{"formula": "In6AlN6Sb", "sg": "R3m", "xc": "MACE-MPA-0 (machine-learned potential)", "lowest optical phonon at the zone centre (negative if imaginary) [cm⁻¹]": 20.98}
{"formula": "Tl3NbS4", "sg": "I-43m", "xc": "r2SCAN", "volume [Å³/atom]": 28.9}
{"formula": "LaEu2TaO6", "sg": "C2/m", "xc": "r2SCAN", "volume [Å³/atom]": 15.0}
{"formula": "LaY2Ru", "sg": "Pnma", "xc": "r2SCAN", "nearest neighbours (La–Ru) [Å]": 2.50, "nearest neighbours (Y–Ru) [Å]": 2.92}